Computed values

CsTbCdTe3 in Cmcm; r²SCAN+rVV10; electron effective mass m$_e$* along the a direction: 0.23 m₀; electron effective mass along [001]: 1.4 m₀; electron mass parallel to the b-axis: 2.5 m₀
triclinic C$_6$H$_{22}$N$_4$O$_{16}$P$_4$Zn$_4$ in P$\bar{1}$, no. 2; r²SCAN+rVV10; effective hole mass along a direction 15 degrees from the crystallographic b axis: 7.0 m₀; hole mass along an axis tilted 16° from [011]: 15 m₀
rhombohedral Sr$_6$Bi$_2$Ga$_{12}$O$_{27}$ in R3, no. 146; r²SCAN; E_above_hull: 0.0 meV per atom; cohesive energy of the solid: 5.03 eV per atom; crystal density: 5.33 g/cc; spin-orbit-corrected formation energy per atom: -2.330 eV per atom
rhombohedral NiTeO$_3$ in R$\bar{3}$, no. 148; r²SCAN+U; mean atomic volume: 15.2 Å³/atom
CdGaAsSe in R3m; r²SCAN; mean atomic volume: 25.5 Å³/atom
SrSnSi3O9 in P-6c2, N on O's site, site 6k at 0.42 0.29 0.25, in the growth that favours it most; r²SCAN with HSE06 band edges (remark: further charges may be stable); defect formation energy E^f for a mid-gap Fermi level: 3.16 eV
tetragonal Ti$_3$Ru$_2$Pd in P4/mmm, no. 123; r²SCAN; spectral position of the reflectivity minimum: 720 nm; reflectivity at the bottom of the spectral dip: 49 %
tetragonal ZrTa$_2$C in I4/mmm, no. 139; r²SCAN; crystal density: 11.86 g/cc; cohesive energy of the solid: 7.70 eV per atom; D(E$_F$): 0.775 per eV per atom
monoclinic Ba$_2$Co(PO$_4$)$_2$ in P2$_1$/c, no. 14; r²SCAN+U; E_above_hull: 11 meV per atom; crystal density: 4.54 g/cc
tetragonal CaRhGe in P4/nmm, no. 129; r²SCAN; stiffness coefficient c$_{11}$: 157 GPa; stiffness coefficient c$_{12}$: 56.9 GPa; stiffness coefficient c$_{13}$: 46.3 GPa; stiffness coefficient c$_{33}$: 89.0 GPa; stiffness coefficient c$_{44}$: 40.1 GPa; stiffness coefficient c$_{66}$: 84.2 GPa
orthorhombic La$_6$BiSe$_4$ in Cmcm, no. 63; r²SCAN+rVV10; zz component of the Bi electric-field-gradient tensor in its principal axis system: -23.8 ×10²¹ V/m²; asymmetry parameter of the electric field gradient at Bi: 0.52; magnitude of e²qQ/h at the Bi site: 243 MHz; highest-frequency Bi NQR line: 39.5 MHz
tetragonal Y$_4$IrPd$_3$ in P4/mmm, no. 123; r²SCAN; Y 4d partial density of states at the Fermi level per eV per Y atom: 0.53; Ir 5d partial density of states at the Fermi level per eV per Ir atom: 0.75; Pd 4d partial density of states at the Fermi level per eV per Pd atom: 0.15